Simulation summary

Within derived from r2SCAN and from the RPA on formation and cohesion (on r2SCAN's orbitals), AlB2-type YSi2 is found to have a RPA–DFT formation energy discrepancy of 0.048 eV atom⁻¹.